Simulation summary

Calculations on LiBa2NpO6 (I4/m) (element: Np) with harmonic phonons in HSE06 (as a correction to r2SCAN's) yield a first phononic band gap edge ratio ω_top/ω_bottom from HSE06 (1 when there is no gap) of 1.03, a HSE06 zero-point energy of 50.2 meV/atom, a lattice vibrational entropy at 298 K from HSE06 harmonic phonons of 277 J/(mol K), a heat capacity at 298 K in the harmonic approximation (HSE06) of 209 J/(mol K), a mean vibration frequency ⟨ω⟩ of neptunium atoms at the HSE06 level of 183 cm^-1 and a HSE06 mean force constant of Np of 920 N/m.